{"formula": "CaMg4In5", "sg": "No. 83", "xc": "r²SCAN", "net moment per formula unit [μB]": 0.00}
{"formula": "hexahydroborite (Ca[B(OH)4]2·2H2O)", "xc": "r2SCAN+rVV10", "total magnetic moment [μB per formula unit]": 0.00}
{"formula": "Ag2GeTeS2", "sg": "No. 44", "xc": "r2SCAN+rVV10", "net magnetic moment [μB/formula unit]": 0.00}
{"formula": "Y6AgAl2", "sg": "No. 71", "xc": "r²SCAN", "net moment [μB per formula unit]": 0.82}
{"formula": "LiTiB4", "sg": "P6/mmm", "xc": "r²SCAN", "magnetic moment per formula unit [μB]": 0.00}
{"formula": "CoPtB", "sg": "No. 69", "xc": "WC", "remark": "another spin order may be lower", "magnetic moment [μB per formula unit]": 1.05}
{"formula": "LiRuAlH6", "sg": "No. 146", "xc": "HSE06", "total magnetic moment [μB/formula unit]": 0.00}
{"formula": "Fe5BSi2", "sg": "No. 140", "xc": "PBEsol", "remark": "other calculations of this phase find no net moment", "net magnetic moment [μB/formula unit]": 7.70}